Calculated properties

Sc3SbTe [Pnma]
functional: GGA-PBEsol
unit cell volume (20 atoms): 466.8 Å³
volume per atom: 23.34 Å³

LaCoH4 [Cmcm]
functional: r²SCAN
unit cell volume (24 atoms): 230.2 Å³

Zr3WN6 [Ia-3]
functional: r²SCAN
unit cell volume (80 atoms): 998.4 Å³

Hg11TcTe4S8 [P1]
functional: r2SCAN+rVV10
unit cell volume: 675.6 Å³
number of formula units Z: 1